Calculated properties

| crystal | space group | case | theory | remark | result |
|---|---|---|---|---|---|
| CuInS2 | P3m1, trigonal | - | DFT-r2SCAN | - | lowest q = 0 optical phonon frequency ν_opt (minus sign if imaginary) 74.75 cm⁻¹ |
| Sb(0001) on S-ended Ti2SC(0001) (211 MAX structure) | - | - | r2SCAN+rVV10 | - | interfacial distance 2.98 Å |
| AlCa2GeP | P21/m, monoclinic | - | DFT-r2SCAN | - | m_h* along b 0.11 m0; hole effective mass m_h* normal to the (001) plane 0.89 m0; a-axis hole effective mass 3.2 m0 |
| AlIr5V4 | P4/mmm, tetragonal | - | DFT-r2SCAN | - | maximum local spin magnetic moment μ_spin within a sphere 0.76 μ_B |
| Mg3Pt | P63/mmc, hexagonal | - | DFT-r2SCAN | - | avg. Bader charge (Mg) 1.48 e; avg. Bader charge (Pt) -4.44 e |
| Ir2ZnZr | Fm-3m, cubic | - | DFT (LDA) | - | density of states within about 0.2 eV of the Fermi energy 0.125 states/eV per atom |
| HfRe2S3Se2Te | Cm, monoclinic | -1.6% (001) biaxial strain | PBE0 | doubtful: the step to a band edge, which was taken from another method's bands, may not hold here | computed electronic band gap 1.6 eV |
| rhombohedral MgCN2 (01-12) grown on tetragonal Ca4Sb2O (001) | - | - | r2SCAN+rVV10 with HSE06 band edges | - | VBO (MgCN2 relative to Ca4Sb2O) -2.99 eV; CBO (MgCN2 relative to Ca4Sb2O) 0.674 eV |
| KMnP3O9 | R3 | - | r2SCAN+U shifted to the HSE06 gap | - | RI at 589 nm (polarization ⊥ c) 1.53; refractive index at 589 nm for light polarized along c 1.51 |
| Ti2Fe2Rh2ZnAl | P-4m2 | - | PET-OMat-S (machine-learned potential) | - | heat of formation -0.6 eV per atom |
| CrFe3W2 | R-3m, rhombohedral | - | DFT-r2SCAN | - | volume dependence of the magnetic moment, ∂ln m/∂ln V 3.10; bulk modulus of elasticity 199 GPa |
| Mg5Pd3 | I4/mcm, tetragonal | - | DFT-r2SCAN | - | ε_2 at 0.5 eV excluding the intraband (Drude) term 130; ε_2 at 0.75 eV excluding the intraband (Drude) term 51; ε_2 at 1 eV excluding the intraband (Drude) term 30; ε_2 at 1.25 eV excluding the intraband (Drude) term 13; ε_2 at 1.5 eV excluding the intraband (Drude) term 9.1; ε_2 at 2 eV excluding the intraband (Drude) term 6.7 |
| Sr2GeF8 | C2/m | - | DFT-r2SCAN | - | energy above hull (E_hull) 22 meV/atom; cohesive energy (E_coh) 4.87 eV per atom; theoretical density 4.09 g/cm³ |
| AlAt4Cu | I-4, tetragonal | - | r2SCAN+rVV10 | - | avg. Bader charge (Cu) 0.28 e; avg. Bader charge (Al) 2.00 e; avg. Bader charge (At) -0.57 e |
| Si3Ti | Cmcm, orthorhombic | - | DFT-r2SCAN | - | theoretical density 3.42 g/cm³; E_compound − E_competing phases 222 meV/atom; cohesive energy (E_coh) 4.86 eV per atom; density of states at the Fermi level 0.34 per eV per atom |
| Pb3SSeTe | Imm2, orthorhombic | - | r2SCANh | - | computed minimum direct energy gap 0.936 eV |
| As (01-12)/1L MoSSe (S side down) junction | - | - | r2SCAN+rVV10 with HSE06 band edges | this method failed a lab check: a barrier's change between two contacts, against spectra | Φ_Bn 0.288 eV; Φ_Bp 1.66 eV |
| C12H9NO4 | P-1, triclinic | - | r2SCAN+rVV10 | - | m_e* at 2° from b 3.1 m0; electron effective mass at 9° from the normal to the bc plane 43 m0 |
| Mg2SeTe3Zn2 | P-4m2, tetragonal | [100], [001] shear strain component = +2.25% | DFT-HSE06 | - | computed electronic band gap 2.5 eV |
| zinc-blende AsGa | F-43m, cubic | indium–sulfur complex (In(Ga)–S(As)) | DFT-r2SCAN | - | lowest total energy found for defects 4.7 Å apart minus that of the nearest pair in the +1 charge state 0.17 eV |
| AlGa7P8 | F-43m, cubic | - | DFT-r2SCAN | - | elastic constant C11 141 GPa; elastic constant C12 61.2 GPa; elastic constant C44 72.0 GPa |
| GaIrSr | P-6m2, hexagonal | - | DFT-r2SCAN | - | D(E_F) with spin-orbit interaction 0.40 per eV per atom |
| BaCu2S3SeSn | P1, triclinic | - | r2SCAN+rVV10 | - | vibrational Helmholtz energy A_vib at 50 K 30 meV/atom; vibrational Helmholtz energy A_vib at 100 K 24 meV/atom; vibrational Helmholtz energy A_vib at 200 K 1 meV/atom; vibrational Helmholtz energy A_vib at 298 K -32 meV/atom; vibrational Helmholtz energy A_vib at 600 K -177 meV/atom; vibrational Helmholtz energy A_vib at 1000 K -429 meV/atom |
| InIr6Ti5 | Cmmm, orthorhombic | - | DFT-r2SCAN | - | D(E_F) with spin-orbit interaction 0.57 per eV per atom |